SrCuScSe3 in P21/m, holes by HSE06+SOC -> Seebeck coefficient at 900 K and a carrier concentration of 1e+18 cm⁻³ 656 μV/K, Seebeck coefficient at 900 K and a carrier concentration of 1e+19 cm⁻³ 465 μV/K, Seebeck coefficient at 900 K and a carrier concentration of 1e+20 cm⁻³ 269 μV/K, Seebeck coefficient at 900 K and a carrier concentration of 1e+21 cm⁻³ 93 μV/K
AgZnCo2F8 in Cmmm by r2SCAN+U shifted to the HSE06 gap -> calculated absorption onset energy minus bandgap 0.04 eV, direct-transition absorption onset at α = 10 × 10⁴ cm⁻¹ 1.37 eV, ideal PCE at 0.5 μm absorber thickness (direct transitions only) 31.4 %
FeH2P2O7 in C2/c, calculated at 600 K by r2SCAN+U -> phonon frequency at which cumulative κ_lat reaches 50% of the total 65 cm^-1, phonon frequency at which cumulative κ_lat reaches 90% of the total 247 cm^-1
GeAsS in Pnna by r2SCAN+rVV10 -> electron effective mass along b 0.48 m_0, effective mass of electrons along the crystallographic c axis 0.51 m_0, me*[100] 0.60 m_0
Pd3Cu in P6_3/mmc by HSE -> lowest zone-center optical phonon frequency (negative if imaginary) 76.19 cm^-1
CaFeTa2N4 in Cmcm by r²SCAN -> Vzz at the Ta nucleus -5.78 ×10²¹ V/m², EFG asymmetry parameter η at the Ta site 0.93, Ta NQCC (absolute value) 443 MHz, frequency of the uppermost Ta NQR line 86.2 MHz
Sr4Sn5Ge2 in P2/m by r²SCAN -> formation energy per atom -0.58 eV atom⁻¹
Ca2CuO3 in Immm, lanthanum at the calcium position (LaCa), sublattice concentration 1/10 by r²SCAN (remark: doubtful) -> substitution energy -1.08 eV
RbSr(CO3)F in P-6m2 by r²SCAN -> heat capacity per unit mass at constant volume and 298 K 0.513 kJ/(kg K)
LaYO3 in P-6m2 by RS-DDH -> calculated maximum gap around the Fermi energy 4.254 eV, calculated energy of the lowest unoccupied state relative to the highest occupied state 4.254 eV
GdGa0.25Al0.75O3 in Pnma, random solid solution by HSE -> calculated E_gap 7.06 eV
Ag3BiF6 in P2_1/c by r²SCAN -> electron DOS effective mass 3.5 m_0, conduction band effective density of states Nc at 300 K 1.7e+20 per cm³, CB1–CB2 separation 0.19 eV, hole eff. mass 1.9 m_0, valence band DOS mass 4.1 m_0, hole effective density of states (Nv) at 300 K 2.1e+20 per cm³
Lu2MoO6 in C2/c, (42-1)-oriented surface by r²SCAN -> surface energy per unit area 0.88 J/m^2
Ca2TiSe4 in P2_1 by r²SCAN -> net spin moment 0.00 μB per atom
La5InSe4 in I4/m, -1% uniaxial strain parallel to [110] by r²SCAN -> lattice parameter c 6.198 Å, D_calc 6.265 g/cc, avg. NN distance rNN 3.069 Å, shortest La–neighbor distance in the first coordination shell 3.056 Å, maximum distance from La to its first-shell neighbors 3.164 Å, mean ε_trans 0.281 %
TlMgNpCl6 in P-31c by r2SCAN+U -> mean atomic volume 31.5 Å^3/atom
Zn7S3Te4 in R3m by GGA-PBEsol (remark: doubtful: the gap is so narrow that the bands may be inverted) -> CBM effective mass 0.10 m_0
γ-GaSe by HSE06+SOC -> relaxation-time-normalized electrical conductivity of the undoped crystal parallel to the a axis at 900 K 7.6e-05 ×10¹⁸ per Ω m s
KLi2AcCl6 in R3 by r2SCAN+rVV10 shifted to the HSE06 gap -> long-wavelength refractive index 1.76, electronic dielectric constant 3.09, 589 nm refractive index 1.78, long-wavelength birefringence 0.015, birefringence value (Δn) at λ = 589 nm 0.015, νd 44
Ca8CuSn2 in C2/m by r²SCAN -> CIE 1976 lightness 75, a* (CIELAB colour) 2, b* coordinate in CIELAB colour space 1, chroma C* 2
Co3Ni in Pm-3m by r²SCAN -> net spin moment 1.57 μB per atom
Cu2ZnSiTe2Se2 in Fmm2, electrons as charge carriers by r2SCAN+SOC (remark: The undoped crystal's own electrons and holes change the coefficient by 10 μV/K or more up to 10¹⁸ per cm³ at 600 K and up to 10¹⁹ at 900 K, and the second set's often at heavier doping and lower temperature too. Those values hang on the gap, and on giving electrons and holes the same relaxation time. r2SCAN usually makes a gap too narrow. HSE06 gives these bands a gap of 0.85 eV) -> highest power factor normalised by the relaxation time at 300 K with a Seebeck coefficient of magnitude no less than 100 microvolts per K 2.4 ×10¹⁰ W/(m K² s), highest power factor normalised by the relaxation time at 600 K with a Seebeck coefficient of magnitude no less than 100 microvolts per K 8.9 ×10¹⁰ W/(m K² s), highest power factor normalised by the relaxation time at 900 K with a Seebeck coefficient of magnitude no less than 100 microvolts per K 20 ×10¹⁰ W/(m K² s)
ScHf4C3N2 in R-3m by r²SCAN -> elastic stiffness C11 507 GPa, elastic stiffness C12 114 GPa, elastic stiffness C13 115 GPa, elastic stiffness C33 493 GPa, elastic stiffness C44 194 GPa, elastic stiffness C14 -2.0 GPa
Ca3Y9Al18CrSiO48 in P1 by r2SCAN+U shifted to the HSE06 gap -> refractive index at 53° from [001] at a wavelength of 589 nm 1.94, real part of the refractive index at 589 nm with the electric field 13° off the b axis 2.01, refractive index at 37° from [001] at a wavelength of 589 nm 2.13
Sc2Si3 in Fdd2, tantalum at the scandium position (TaSc), sublattice concentration 1/12 by rev-vdW-DF2 -> density of states within about 0.4 eV of the Fermi energy 0.391 states/eV per atom
Al2GeSe in I-42d, gap: HSE06, wavelength: 589, thickness: 500 by r2SCAN+rVV10 with independent particles and HSE06's gap, at long wavelengths -> static refractive index in the independent-particle approximation 3.00, zero-frequency birefringence at the independent-particle level 0.045
La3ThAs4 in Cmmm by r²SCAN -> bulk modulus 78 GPa
CaYPd in I4mm by r²SCAN -> ρ × λ (worst axis) 15.6 ×10⁻¹⁶ Ω m²
Na2CS3 in C2/c by r2SCAN+SOC -> equilibrium electron-hole pair density of the undoped crystal at 900 K 4.5e+16 per cm³
AuTe2I in Pmma by r2SCAN+rVV10 -> real part of the relative permittivity at 633 nm -0.52, imaginary part of the dielectric constant at a wavelength of 633 nm 18
MoNCl3 in P-1 by r2SCAN+rVV10 -> linear pressure coefficient of Eg -67.4 meV/GPa, calculated dE_g/d ln V 0.92 eV, calculated rate of change of the minimum vertical gap with the natural logarithm of volume 0.99 eV, bulk modulus B 13.7 GPa
Cs6GaSb3 in P2_1/m, (100)-oriented surface, top layer Cs, then Cs and Cs, from the bulk band edges by HSE -> VBM depth below vacuum 2.22 eV